Calculated properties

HfZrMnIr (space group F-43m)
functional: DFT-r2SCAN
reflectance (450 nm): 56 %
reflectance (550 nm): 55 %
reflectance (633 nm): 50 %
reflectance (650 nm): 50 %

Bi4As3Se (space group Pm)
functional: r2SCAN+rVV10
reflectance (450 nm): 79 %
reflectance (550 nm): 76 %
reflectance (633 nm): 75 %
reflectance (650 nm): 75 %

YAlSi (space group #63)
functional: DFT-r2SCAN
reflectance (450 nm): 53 %
reflectance (550 nm): 51 %
reflectance (633 nm): 52 %
reflectance (650 nm): 52 %

Y4PtS3 (space group Cmmm)
functional: DFT-r2SCAN
reflectance (450 nm): 27 %
reflectance (550 nm): 32 %
reflectance (633 nm): 32 %
reflectance (650 nm): 33 %

PtInGe (space group P4/nmm)
functional: DFT-r2SCAN
reflectance (450 nm): 52 %
reflectance (550 nm): 60 %
reflectance (633 nm): 69 %
reflectance (650 nm): 70 %

Ca2Pt2Zn15 (space group #166)
functional: DFT-r2SCAN
reflectance (450 nm): 63 %
reflectance (550 nm): 67 %
reflectance (633 nm): 74 %
reflectance (650 nm): 75 %

Pd7Bi2SbAs2 (space group #139)
functional: DFT-r2SCAN
reflectance (450 nm): 64 %
reflectance (550 nm): 66 %
reflectance (633 nm): 68 %
reflectance (650 nm): 67 %

Ag15In4Al (space group #123)
functional: DFT-r2SCAN
reflectance (450 nm): 68 %
reflectance (550 nm): 83 %
reflectance (633 nm): 86 %
reflectance (650 nm): 86 %

Ti2Cu4Zn (space group Immm)
functional: DFT-r2SCAN
reflectance (450 nm): 55 %
reflectance (550 nm): 61 %
reflectance (633 nm): 62 %
reflectance (650 nm): 62 %

Sc2Rh4Pt2B (space group #139)
functional: DFT-r2SCAN
reflectance (450 nm): 60 %
reflectance (550 nm): 57 %
reflectance (633 nm): 54 %
reflectance (650 nm): 53 %

Mg2Pd2Bi (space group #127)
functional: DFT-r2SCAN
reflectance (450 nm): 62 %
reflectance (550 nm): 72 %
reflectance (633 nm): 74 %
reflectance (650 nm): 73 %

BaY5Zn6 (space group #65)
functional: DFT-r2SCAN
reflectance (450 nm): 51 %
reflectance (550 nm): 51 %
reflectance (633 nm): 52 %
reflectance (650 nm): 52 %

TiSnBi (space group #70)
functional: DFT-r2SCAN
reflectance (450 nm): 53 %
reflectance (550 nm): 53 %
reflectance (633 nm): 57 %
reflectance (650 nm): 57 %

CaNi2P4 (space group Fddd)
functional: DFT-r2SCAN
reflectance (450 nm): 42 %
reflectance (550 nm): 39 %
reflectance (633 nm): 41 %
reflectance (650 nm): 41 %

SrMg3Si3 (space group #63)
functional: DFT-r2SCAN
reflectance (450 nm): 54 %
reflectance (550 nm): 42 %
reflectance (633 nm): 41 %
reflectance (650 nm): 41 %

URhAl (space group #189)
functional: DFT-r2SCAN
reflectance (450 nm): 47 %
reflectance (550 nm): 55 %
reflectance (633 nm): 56 %
reflectance (650 nm): 57 %